- Si0.75Ge0.25/Si0.875Sn0.125 on Si(110): HSE06 + spin-orbit coupling band offset CBM(Si$_{0.875}$Sn$_{0.125}$) − CBM(Si$_{0.75}$Ge$_{0.25}$) -0.281 eV, band offset VBM(Si$_{0.75}$Ge$_{0.25}$) − VBM(Si$_{0.875}$Sn$_{0.125}$) -0.256 eV, calculated E$_{g}$(Si$_{0.75}$Ge$_{0.25}$) 0.907 eV, calculated E$_{g}$(Si$_{0.875}$Sn$_{0.125}$) 0.370 eV
- silicon/Si$_{0.5625}$Ge$_{0.3125}$Sn$_{0.125}$ interface, strained to Si$_{0.75}$Ge$_{0.25}$ (001): HSE06 + spin-orbit coupling band offset CBM(Si$_{0.5625}$Ge$_{0.3125}$Sn$_{0.125}$) − CBM(Si) 0.240 eV, band offset VBM(Si) − VBM(Si$_{0.5625}$Ge$_{0.3125}$Sn$_{0.125}$) -0.630 eV, calculated E$_{g}$(Si) 0.961 eV, calculated E$_{g}$(Si$_{0.5625}$Ge$_{0.3125}$Sn$_{0.125}$) 0.572 eV
- β-Ga$_{2}$O$_{3}$/β-Al$_{x}$In$_{1-x}$GaO$_{3}$ (x = 0.75) interface, strained to β-In$_{0.25}$Ga$_{1.75}$O$_{3}$ (010): a dielectric-dependent hybrid + spin-orbit coupling band offset CBM(β-Al$_{0.75}$In$_{0.25}$GaO$_{3}$) − CBM(β-Ga$_{2}$O$_{3}$) 0.521 eV, calculated E$_{g}$(β-Ga$_{2}$O$_{3}$) 4.86 eV, calculated E$_{g}$(β-Al$_{0.75}$In$_{0.25}$GaO$_{3}$) 5.39 eV
- GaAs0.0625P0.9375/GaAs0.8125P0.1875 on GaP(001): HSE06 + spin-orbit coupling band offset CBM(GaAs$_{0.8125}$P$_{0.1875}$) − CBM(GaAs$_{0.0625}$P$_{0.9375}$) -0.007 eV, band offset VBM(GaAs$_{0.0625}$P$_{0.9375}$) − VBM(GaAs$_{0.8125}$P$_{0.1875}$) -0.549 eV, calculated E$_{g}$(GaAs$_{0.0625}$P$_{0.9375}$) 2.154 eV, calculated E$_{g}$(GaAs$_{0.8125}$P$_{0.1875}$) 1.597 eV
- β-(Al$_{x}$Ga$_{1-x}$)$_{2}$O$_{3}$ (x = 0.25)/β-(Al$_{x}$Ga$_{1-x}$)$_{2}$O$_{3}$ (x = 0.75) interface, strained to β-Al$_{1.5}$Ga$_{0.5}$O$_{3}$ (010): a dielectric-dependent hybrid + spin-orbit coupling band offset CBM(β-Al$_{1.5}$Ga$_{0.5}$O$_{3}$) − CBM(β-Al$_{0.5}$Ga$_{1.5}$O$_{3}$) 1.085 eV, calculated E$_{g}$(β-Al$_{0.5}$Ga$_{1.5}$O$_{3}$) 5.739 eV, calculated E$_{g}$(β-Al$_{1.5}$Ga$_{0.5}$O$_{3}$) 7.064 eV
- Si/Si0.71875Ge0.28125 on Si0.71875Ge0.28125(110): HSE06 + spin-orbit coupling band offset CBM(Si$_{0.71875}$Ge$_{0.28125}$) − CBM(Si) 0.156 eV, band offset VBM(Si) − VBM(Si$_{0.71875}$Ge$_{0.28125}$) -0.168 eV, calculated E$_{g}$(Si) 1.04 eV, calculated E$_{g}$(Si$_{0.71875}$Ge$_{0.28125}$) 1.03 eV
- Zn$_{0.3125}$Cd$_{0.6875}$S$_{0.625}$Te$_{0.375}$/gallium antimonide interface, strained to GaSb (110): HSE06 + spin-orbit coupling (remark: this method failed a lab check: barrier for electrons) band offset CBM(GaSb) − CBM(Zn$_{0.3125}$Cd$_{0.6875}$S$_{0.625}$Te$_{0.375}$) 0.489 eV
- Zn$_{x}$Cd$_{1-x}$Se (x = 0.1875)/Hg$_{0.4375}$Cd$_{0.5}$Mg$_{0.0625}$Se interface, strained to Zn$_{0.125}$Cd$_{0.875}$Se (001): HSE06 + spin-orbit coupling band offset CBM(Hg$_{0.4375}$Cd$_{0.5}$Mg$_{0.0625}$Se) − CBM(Zn$_{0.1875}$Cd$_{0.8125}$Se) -0.544 eV, band offset VBM(Zn$_{0.1875}$Cd$_{0.8125}$Se) − VBM(Hg$_{0.4375}$Cd$_{0.5}$Mg$_{0.0625}$Se) -0.233 eV, calculated E$_{g}$(Zn$_{0.1875}$Cd$_{0.8125}$Se) 1.48 eV, calculated E$_{g}$(Hg$_{0.4375}$Cd$_{0.5}$Mg$_{0.0625}$Se) 0.701 eV
- BaTiO3/LaGaO3 on BaTiO3(001): a dielectric-dependent hybrid + spin-orbit coupling (remark: this method failed a lab check: barrier for electrons) band offset CBM(LaGaO$_{3}$) − CBM(BaTiO$_{3}$) 1.93 eV
- CdS$_{1-x}$Te$_{x}$ (x = 0.4375)/Cd$_{x}$Mg$_{1-x}$Se (x = 0.75) interface, strained to ZnTe (001): HSE06 + spin-orbit coupling band offset CBM(Cd$_{0.75}$Mg$_{0.25}$Se) − CBM(CdS$_{0.5625}$Te$_{0.4375}$) 0.0263 eV, band offset VBM(CdS$_{0.5625}$Te$_{0.4375}$) − VBM(Cd$_{0.75}$Mg$_{0.25}$Se) 0.524 eV, calculated E$_{g}$(CdS$_{0.5625}$Te$_{0.4375}$) 1.29 eV, calculated E$_{g}$(Cd$_{0.75}$Mg$_{0.25}$Se) 1.84 eV
- KTa0.75Sb0.25O3/SrSnO3 on PrScO3(001): a dielectric-dependent hybrid + spin-orbit coupling (remark: this method failed a lab check: barrier for electrons) band offset CBM(SrSnO$_{3}$) − CBM(KTa$_{0.75}$Sb$_{0.25}$O$_{3}$) 0.0521 eV
- aluminum antimonide/GaAs$_{1-x}$Sb$_{x}$ (x = 0.875) interface, strained to InAs (001): HSE06 + spin-orbit coupling band offset CBM(GaAs$_{0.125}$Sb$_{0.875}$) − CBM(AlSb) -0.535 eV, band offset VBM(AlSb) − VBM(GaAs$_{0.125}$Sb$_{0.875}$) -0.398 eV, calculated E$_{g}$(AlSb) 1.419 eV, calculated E$_{g}$(GaAs$_{0.125}$Sb$_{0.875}$) 0.487 eV
- Zn$_{x}$Cd$_{1-x}$Se (x = 0.375)/Zn$_{0.375}$Cd$_{0.1875}$Mg$_{0.4375}$S$_{0.4375}$Se$_{0.5625}$ interface, strained to InP (001): HSE06 + spin-orbit coupling band offset CBM(Zn$_{0.375}$Cd$_{0.1875}$Mg$_{0.4375}$S$_{0.4375}$Se$_{0.5625}$) − CBM(Zn$_{0.375}$Cd$_{0.625}$Se) 0.640 eV, band offset VBM(Zn$_{0.375}$Cd$_{0.625}$Se) − VBM(Zn$_{0.375}$Cd$_{0.1875}$Mg$_{0.4375}$S$_{0.4375}$Se$_{0.5625}$) 0.455 eV, calculated E$_{g}$(Zn$_{0.375}$Cd$_{0.625}$Se) 1.62 eV, calculated E$_{g}$(Zn$_{0.375}$Cd$_{0.1875}$Mg$_{0.4375}$S$_{0.4375}$Se$_{0.5625}$) 2.71 eV
- Hg$_{0.0625}$Zn$_{0.0625}$Mg$_{0.875}$Te/cadmium telluride interface, strained to CdTe (001): HSE06 + spin-orbit coupling band offset CBM(CdTe) − CBM(Hg$_{0.0625}$Zn$_{0.0625}$Mg$_{0.875}$Te) -0.740 eV, band offset VBM(Hg$_{0.0625}$Zn$_{0.0625}$Mg$_{0.875}$Te) − VBM(CdTe) -0.502 eV, calculated E$_{g}$(Hg$_{0.0625}$Zn$_{0.0625}$Mg$_{0.875}$Te) 2.508 eV, calculated E$_{g}$(CdTe) 1.266 eV
- ZnS$_{1-x}$Te$_{x}$ (x = 0.5)/zinc telluride interface, strained to InP (001): HSE06 + spin-orbit coupling band offset CBM(ZnTe) − CBM(ZnS$_{0.5}$Te$_{0.5}$) 0.477 eV, band offset VBM(ZnS$_{0.5}$Te$_{0.5}$) − VBM(ZnTe) -0.528 eV, calculated E$_{g}$(ZnS$_{0.5}$Te$_{0.5}$) 2.07 eV, calculated E$_{g}$(ZnTe) 2.02 eV
- In$_{0.0625}$Al$_{0.9375}$As$_{0.5}$P$_{0.5}$/Al$_{x}$Ga$_{1-x}$P (x = 0.75) interface, strained to AlP (001): HSE06 + spin-orbit coupling band offset CBM(Al$_{0.75}$Ga$_{0.25}$P) − CBM(In$_{0.0625}$Al$_{0.9375}$As$_{0.5}$P$_{0.5}$) 0.060 eV, band offset VBM(In$_{0.0625}$Al$_{0.9375}$As$_{0.5}$P$_{0.5}$) − VBM(Al$_{0.75}$Ga$_{0.25}$P) 0.309 eV, calculated E$_{g}$(In$_{0.0625}$Al$_{0.9375}$As$_{0.5}$P$_{0.5}$) 1.861 eV, calculated E$_{g}$(Al$_{0.75}$Ga$_{0.25}$P) 2.231 eV
- zinc oxide/Mg$_{x}$Zn$_{1-x}$O (x = 0.3125) interface, strained to In$_{0.25}$Al$_{0.75}$N (0001): HSE06 + spin-orbit coupling band offset CBM(Mg$_{0.3125}$Zn$_{0.6875}$O) − CBM(ZnO) 0.443 eV, calculated E$_{g}$(ZnO) 2.468 eV, calculated E$_{g}$(Mg$_{0.3125}$Zn$_{0.6875}$O) 3.147 eV
- In$_{x}$Ga$_{1-x}$P (x = 0.4375)/ZnS$_{1-x}$Se$_{x}$ (x = 0.5625) interface, strained to GaAs (110): HSE06 + spin-orbit coupling (remark: this method failed a lab check: barrier for electrons) band offset CBM(ZnS$_{0.4375}$Se$_{0.5625}$) − CBM(In$_{0.4375}$Ga$_{0.5625}$P) -0.131 eV
- PbSn$_{x}$Ti$_{1-x}$O$_{3}$ (x = 0.5)/lead titanate interface, strained to SrTiO$_{3}$ (001): a dielectric-dependent hybrid + spin-orbit coupling (remark: this method failed a lab check: barrier for electrons) band offset CBM(PbTiO$_{3}$) − CBM(PbSn$_{0.5}$Ti$_{0.5}$O$_{3}$) -0.451 eV
- Ge$_{1-x}$Sn$_{x}$ (x = 0.125)/Si$_{1-x}$Ge$_{x}$ (x = 0.75) interface, strained to Ge$_{0.9}$Sn$_{0.1}$ (001): HSE06 + spin-orbit coupling band offset CBM(Si$_{0.25}$Ge$_{0.75}$) − CBM(Ge$_{0.875}$Sn$_{0.125}$) 0.0591 eV, band offset VBM(Ge$_{0.875}$Sn$_{0.125}$) − VBM(Si$_{0.25}$Ge$_{0.75}$) 0.191 eV, calculated E$_{g}$(Ge$_{0.875}$Sn$_{0.125}$) 0.280 eV, calculated E$_{g}$(Si$_{0.25}$Ge$_{0.75}$) 0.531 eV
- Ge$_{1-x}$Sn$_{x}$ (x = 0.0625)/Si$_{1-x}$Ge$_{x}$ (x = 0.4375) interface, strained to Ge (001): HSE06 + spin-orbit coupling band offset CBM(Si$_{0.5625}$Ge$_{0.4375}$) − CBM(Ge$_{0.9375}$Sn$_{0.0625}$) -0.354 eV, band offset VBM(Ge$_{0.9375}$Sn$_{0.0625}$) − VBM(Si$_{0.5625}$Ge$_{0.4375}$) 0.448 eV, calculated E$_{g}$(Ge$_{0.9375}$Sn$_{0.0625}$) 0.546 eV, calculated E$_{g}$(Si$_{0.5625}$Ge$_{0.4375}$) 0.640 eV
- zinc oxide/Mg$_{x}$Zn$_{1-x}$O (x = 0.1875) interface, strained to ZnO (10$\bar{1}$0): HSE06 + spin-orbit coupling band offset CBM(Mg$_{0.1875}$Zn$_{0.8125}$O) − CBM(ZnO) 0.232 eV, calculated E$_{g}$(ZnO) 2.471 eV, calculated E$_{g}$(Mg$_{0.1875}$Zn$_{0.8125}$O) 2.844 eV
- AlAs$_{1-x}$P$_{x}$ (x = 0.4375)/aluminum arsenide interface, strained to AlAs$_{0.5625}$P$_{0.4375}$ (001): HSE06 + spin-orbit coupling band offset CBM(AlAs) − CBM(AlAs$_{0.5625}$P$_{0.4375}$) 0.0748 eV, band offset VBM(AlAs$_{0.5625}$P$_{0.4375}$) − VBM(AlAs) -0.256 eV, calculated E$_{g}$(AlAs$_{0.5625}$P$_{0.4375}$) 2.04 eV, calculated E$_{g}$(AlAs) 1.86 eV
- germanium/In$_{0.3125}$Al$_{0.6875}$As$_{0.75}$P$_{0.25}$ interface, strained to Ge (110): HSE06 + spin-orbit coupling (remark: this method failed a lab check: barrier for electrons) band offset CBM(In$_{0.3125}$Al$_{0.6875}$As$_{0.75}$P$_{0.25}$) − CBM(Ge) 0.0578 eV